compound, symmetry, system, functional, median MFP of heat-carrying phonons [nm], median speed of heat-carrying phonons [km s⁻¹], median lifetime of heat-carrying phonons [ps]
cadmium selenide (CdSe), No. 176, T/K = 300, r2SCAN+rVV10, 18, 1.2, 13